[GGA-PBEsol] Ti3MnFe2 (P4/mmm): wavenumber of the lowest-lying optical phonon at the Brillouin zone centre (negative if imaginary) = 115.3 1/cm
[GGA-PBEsol] Rh2PdSb (I4/mmm): wavenumber of the lowest-lying optical phonon at the Brillouin zone centre (negative if imaginary) = 129.5 1/cm
[r²SCAN+rVV10] GeSbTe3 (P21/m): wavenumber of the lowest-lying optical phonon at the Brillouin zone centre (negative if imaginary) = 39.13 1/cm
[rVV10] Sc2N (R-3m): wavenumber of the lowest-lying optical phonon at the Brillouin zone centre (negative if imaginary) = 56.85 1/cm
[PET-OMAD-S (machine-learned potential)] ordered InP0.6Sb0.4 (R3m): wavenumber of the lowest-lying optical phonon at the Brillouin zone centre (negative if imaginary) = 27.90 1/cm
[GGA-PBEsol] MgCaTe2 (P4/mmm): wavenumber of the lowest-lying optical phonon at the Brillouin zone centre (negative if imaginary) = 40.27 1/cm
[rVV10] Ge2Y2S5 (P-3m1), on the lattice of Ge2Bi2S5: wavenumber of the lowest-lying optical phonon at the Brillouin zone centre (negative if imaginary) = -85.88 1/cm
[GGA-PBEsol] CdZn2HgSeTe3 (Cm), +2% biaxial strain in the (001) plane, other dimensions held: wavenumber of the lowest-lying optical phonon at the Brillouin zone centre (negative if imaginary) = 27.39 1/cm
[HSE06] SiGe4C (P3m1), at 6 GPa: wavenumber of the lowest-lying optical phonon at the Brillouin zone centre (negative if imaginary) = 62.73 1/cm
[GGA-PBEsol] InGa3P3Sb (P3m1), on the lattice of InGa3As3Sb: wavenumber of the lowest-lying optical phonon at the Brillouin zone centre (negative if imaginary) = 45.17 1/cm
[PET-OMat-S (machine-learned potential)] ScTe (P63/mmc), +1.6% biaxial strain in the (0001) plane: wavenumber of the lowest-lying optical phonon at the Brillouin zone centre (negative if imaginary) = 71.66 1/cm
[GGA-PBEsol] RuPb2 (I4/mcm), at 3 GPa: wavenumber of the lowest-lying optical phonon at the Brillouin zone centre (negative if imaginary) = 54.50 1/cm